Simulation summary

LaCoGa5 (P4/mmm) / PBEsol+DMFT / Sommerfeld coefficient: 5.425 mJ/(mol K²)
Y6NiZn5 (Cmmm) / DFT-r2SCAN / energy above the convex hull: 12 meV/atom / cohesive energy of the solid: 3.43 eV per atom / D(EF): 0.72 per eV per atom / Sommerfeld parameter γ from the bare DOS at EF: 20.3 mJ/(mol K²) / density ρ: 5.78 g/cm³
NaFePO4 (Pnma) / r2SCAN+U / heat capacity at 50 K and constant volume: 16.8 J/(mol K) / heat capacity at 100 K and constant volume: 52.5 J/(mol K) / heat capacity at 200 K and constant volume: 97.3 J/(mol K) / heat capacity at 298 K and constant volume: 121.8 J/(mol K) / heat capacity at 600 K and constant volume: 154.7 J/(mol K) / heat capacity at 1000 K and constant volume: 166.6 J/(mol K)
AgRh2F12 (P-1) / r2SCAN+rVV10 / vibrational contribution to the entropy at 50 K: 51 J/(mol K) / vibrational contribution to the entropy at 100 K: 132 J/(mol K) / vibrational contribution to the entropy at 200 K: 278 J/(mol K) / vibrational contribution to the entropy at 298 K: 390 J/(mol K) / vibrational contribution to the entropy at 600 K: 622 J/(mol K) / vibrational contribution to the entropy at 1000 K: 807 J/(mol K)
CaYAuZn (F-43m) / DFT-r2SCAN / energy above the convex hull: 68 meV/atom / cohesive energy of the solid: 3.36 eV per atom / D(EF): 0.58 per eV per atom / Sommerfeld parameter γ from the bare DOS at EF: 5.44 mJ/(mol K²) / density ρ: 7.07 g/cm³ / formation energy E_f calculated with spin–orbit coupling (SOC): -0.598 eV per atom
CaAuSi (P6_3/mmc) / DFT-r2SCAN / energy above the convex hull: 39 meV/atom / cohesive energy of the solid: 4.10 eV per atom / D(EF): 0.44 per eV per atom / Sommerfeld parameter γ from the bare DOS at EF: 3.09 mJ/(mol K²) / density ρ: 6.69 g/cm³ / formation energy E_f calculated with spin–orbit coupling (SOC): -0.739 eV per atom
TaV5Ga6 (P2/m) / DFT-r2SCAN / energy above the convex hull: 53 meV/atom / cohesive energy of the solid: 4.29 eV per atom / D(EF): 0.49 per eV per atom / Sommerfeld parameter γ from the bare DOS at EF: 13.8 mJ/(mol K²) / density ρ: 8.06 g/cm³ / formation energy E_f calculated with spin–orbit coupling (SOC): -0.257 eV per atom
YZr3N4 (Pm-3m) / DFT-r2SCAN / energy above the convex hull: 51 meV/atom / cohesive energy of the solid: 6.96 eV per atom / D(EF): 0.28 per eV per atom / Sommerfeld parameter γ from the bare DOS at EF: 5.20 mJ/(mol K²) / density ρ: 6.90 g/cm³
V2MoAl (P4/mmm) / DFT-r2SCAN / energy above the convex hull: 72 meV/atom / cohesive energy of the solid: 4.85 eV per atom / D(EF): 0.61 per eV per atom / Sommerfeld parameter γ from the bare DOS at EF: 5.76 mJ/(mol K²) / density ρ: 6.42 g/cm³
CaMg2NBi (P4/mmm) / PET-OMAD-S (machine-learned potential) / directionally averaged linear coefficient of thermal expansion (CTE) at 300 K: 16.50 ppm/°C / Gruneisen gamma at 300 K: 1.774 / heat capacity at constant pressure (300 K): 114.70 J/(mol K) / entropy at 298.15 K: 146.85 J/(mol K)
NbRu2Al6 (Fmmm) / PBEsol+DMFT / Sommerfeld coefficient: 28.125 mJ/(mol K²)
Y2CuAuAl6 (P4mm) / DFT-r2SCAN / energy above the convex hull: 1 meV/atom / cohesive energy of the solid: 4.28 eV per atom / D(EF): 0.25 per eV per atom / Sommerfeld parameter γ from the bare DOS at EF: 5.8 mJ/(mol K²) / density ρ: 5.31 g/cm³ / formation energy E_f calculated with spin–orbit coupling (SOC): -0.578 eV per atom
Sr2CuZrS5 (Cmc21) / DFT-r2SCAN / energy above the convex hull: 44 meV/atom / cohesive energy of the solid: 4.84 eV per atom / D(EF): 0.35 per eV per atom / Sommerfeld parameter γ from the bare DOS at EF: 7.47 mJ/(mol K²) / density ρ: 4.05 g/cm³
SrAgAs (P6_3/mmc) / DFT-r2SCAN / lowest zone-centre optic mode frequency (negative when imaginary): 61.02 cm⁻¹ / directionally averaged linear coefficient of thermal expansion (CTE) at 300 K: 15.33 ppm/°C / CTE perpendicular to c at 300 K: 14.04 ppm/°C / linear thermal expansion coefficient parallel to the c axis at 300 K: 17.92 ppm/°C / Gruneisen gamma at 300 K: 1.487 / heat capacity at constant pressure (300 K): 74.25 J/(mol K)
SrMoN3 (P1) / DFT-r2SCAN / heat capacity at 50 K and constant volume: 17.0 J/(mol K) / heat capacity at 100 K and constant volume: 42.5 J/(mol K) / heat capacity at 200 K and constant volume: 75.0 J/(mol K) / heat capacity at 298 K and constant volume: 93.0 J/(mol K) / heat capacity at 600 K and constant volume: 113.5 J/(mol K) / heat capacity at 1000 K and constant volume: 120.5 J/(mol K)
La2YAu2Zn2Si4 (Immm) / DFT-r2SCAN / energy above the convex hull: 79 meV/atom / cohesive energy of the solid: 4.36 eV per atom / D(EF): 0.37 per eV per atom / Sommerfeld parameter γ from the bare DOS at EF: 9.7 mJ/(mol K²) / density ρ: 7.41 g/cm³ / formation energy E_f calculated with spin–orbit coupling (SOC): -0.697 eV per atom
Mn2Co2NiRhAl2 (P-4m2) / DFT-r2SCAN / energy above the convex hull: 53 meV/atom / cohesive energy of the solid: 4.68 eV per atom / D(EF): 0.30 per eV per atom / Sommerfeld parameter γ from the bare DOS at EF: 5.60 mJ/(mol K²) / density ρ: 7.56 g/cm³
amorphous Si61B30Zr9 oxide / r2SCAN+rVV10 (remark: a learned potential made the glass) / phonon entropy Sph (T = 300 K): 1.77 k_B per atom / vibrational zero-point energy: 108 meV/atom
TaPd (P4/nmm), +1.5% biaxial strain in the (001) plane / PBEsol+DMFT / Sommerfeld coefficient: 2.326 mJ/(mol K²)
Ti2W3Si4 (P2_1/c) / DFT-r2SCAN / energy above the convex hull: 75 meV/atom / cohesive energy of the solid: 6.19 eV per atom / D(EF): 0.58 per eV per atom / Sommerfeld parameter γ from the bare DOS at EF: 12.24 mJ/(mol K²) / density ρ: 9.55 g/cm³ / formation energy E_f calculated with spin–orbit coupling (SOC): -0.404 eV per atom
chalcopyrite CdSnP2 (I-42d) / r2SCAN+rVV10 / vibrational contribution to the entropy at 50 K: 20.0 J/(mol K) / vibrational contribution to the entropy at 100 K: 48.8 J/(mol K) / vibrational contribution to the entropy at 200 K: 96.4 J/(mol K) / vibrational contribution to the entropy at 298 K: 130.8 J/(mol K) / vibrational contribution to the entropy at 600 K: 196.8 J/(mol K) / vibrational contribution to the entropy at 1000 K: 246.8 J/(mol K) [measured: standard entropy = 150.7 J/(mol K)]
AlSnS2 (P3m1) / r2SCAN+rVV10 / energy above the convex hull: 79 meV/atom / cohesive energy of the solid: 4.18 eV per atom / D(EF): 0.13 per eV per atom / Sommerfeld parameter γ from the bare DOS at EF: 1.24 mJ/(mol K²) / density ρ: 4.21 g/cm³ / formation energy E_f calculated with spin–orbit coupling (SOC): -0.839 eV per atom
LaCuGe (I4_1md) / DFT-r2SCAN / energy above the convex hull: 34 meV/atom / cohesive energy of the solid: 4.61 eV per atom / D(EF): 0.66 per eV per atom / Sommerfeld parameter γ from the bare DOS at EF: 4.68 mJ/(mol K²) / density ρ: 6.92 g/cm³
MnPd14Te (Amm2) / DFT-r2SCAN / energy above the convex hull: 55 meV/atom / cohesive energy of the solid: 4.05 eV per atom / D(EF): 1.13 per eV per atom / Sommerfeld parameter γ from the bare DOS at EF: 42.7 mJ/(mol K²) / density ρ: 11.31 g/cm³ / formation energy E_f calculated with spin–orbit coupling (SOC): -0.120 eV per atom